Calculated properties

Formula; Functional; Remark; Result
film of orthorhombic CoB (001) on cubic TiC (100); r2SCAN+rVV10; -; "work of separation 3.57 J/m²; shortest distance across 1.77 Å; contact potential 0.368 eV"
film of tetragonal Nb5Se4 (100) on cubic KBr (100); r2SCAN+rVV10; this method failed a lab check: work of separation; work of separation 0.19 J/m²
film of orthorhombic YF3 (010) on tetragonal CuInS2 (110); r2SCAN+rVV10; -; "work of separation 0.41 J/m²; shortest distance across 2.12 Å; interface dipole -0.40 eV"
film of cubic VN (100) on rhombohedral GeSb2Te4 (0001); r2SCAN+rVV10; this method failed a lab check: work of separation; work of separation 0.51 J/m²